First-principles data

Q: What does r2SCAN meta-GGA give for Nb3V4Sn2 in P-3m1?
A: The Bader volume averaged over Nb sites is 18.2 Å3, the Bader volume averaged over V sites is 13.2 Å3 and the Bader volume averaged over Sn sites is 22.3 Å3.

Q: What does r²SCAN+rVV10 give for chalcopyrite CuGaTe2?
A: The electron band mass is 0.10 m0.

Task: estimate the r²SCAN+rVV10 result for Cs2AgRuCl6 in Fm-3m.
Answer: mean Bader charge on cesium atoms 0.87 e, mean Bader charge on silver atoms 0.71 e, mean Bader charge on ruthenium atoms 1.20 e and mean Bader charge on chlorine atoms -0.61 e

Task: estimate the r2SCAN meta-GGA result for Ca8Pt2Sn in C2/m.
Answer: mean atomic volume 30 Å³/atom

Task: estimate the r²SCAN+rVV10 result for a fcc Cu(111)/ε-GaSe(0001) stack.
Answer: shortest film–substrate distance 2.46 Å and interfacial dipole shift 0.874 eV

Task: estimate the Meep, on r²SCAN with the gap of HSE06 result for CaGa2N2 in R-3m.
Answer: polarization contrast ratio of the wire grid at a wavelength of 193 nm 32.6 dB and transmittance of the wire-grid polarizer at 193 nm 24 %

Task: estimate the r²SCAN+rVV10 result for HgPdSe2 in C2/m.
Answer: effective hole mass 14° away from the [101] direction 0.41 m0, m_h* along [10−1] 0.79 m0 and b-axis hole effective mass 1.2 m0

Task: estimate the r2SCAN meta-GGA result for a dilute Si solute in gamma-Mg17Al12 (remark: it replaces Al).
Answer: solution energy at the solubility limit 0.81 eV and relaxation volume ΔV_rel -3.9 Å³ per solute atom